Computed values

orthorhombic Mo<sub>3</sub>WS<sub>8</sub> in Imm2, #44 | PET-OMAD-S+D3(BJ) (machine-learned potential) | volume of the conventional unit cell (24 atoms): 392.1 Å³ | volume per atom: 16.34 Å³
Cr<sub>2</sub>AlC MAX phase in P6<sub>3</sub>/mmc, #194 | PBE+D3 | volume of the conventional unit cell (Z = 2): 86.48 Å³
rhombohedral CsO<sub>3</sub>Br in R3m, #160 | PBEsol | unit cell volume (hexagonal axes, 15 atoms): 294.2 Å³ | volume per atom: 19.62 Å³
tetragonal TiWAl<sub>2</sub> in P4/mmm, #123 | EAM (force field) | unit cell volume: 69.74 Å³ | number of formula units Z: 1 | volume per atom: 17.43 Å³
orthorhombic KNb<sub>3</sub>O<sub>6</sub> in Immm, #71 | r2SCAN | cell volume V (Z = 4): 500.8 Å³ | volume per atom: 12.52 Å³
tetragonal AgHf<sub>2</sub>Sb<sub>3</sub> in P-4m2, #115 | PBE | cell volume V: 138.5 Å³ | number of atoms in the cell: 6 | volume per atom: 23.08 Å³
tetragonal RbKCdO<sub>2</sub> in I4mm, #107 | r2SCAN | cell volume (10 atoms): 229.9 Å³
rutile TiO2 in P42/mnm | HSE06 | cell volume V: 61.80 Å³ | number of atoms in the cell: 6
tetragonal La<sub>2</sub>TiBiO<sub>6</sub> in P4/mmm, #123 | PET-OMat-S (machine-learned potential) | unit cell volume (Z = 1): 151.6 Å³
monoclinic Na<sub>15</sub>Zr<sub>8</sub>O<sub>24</sub>F in Cm, #8 | HSE06 | cell volume (96 atoms): 1218 Å³ | volume per atom: 12.69 Å³
cubic AgPO<sub>3</sub> in Fd-3m, #227 | SevenNet-0+D3(BJ) (machine-learned potential) | unit cell volume: 807.0 Å³ | number of formula units Z: 16 | volume per atom: 10.09 Å³
tetragonal SiC in P-4m2, #115 | PBEsol | unit cell volume (8 atoms): 83.83 Å³ | volume per atom: 10.48 Å³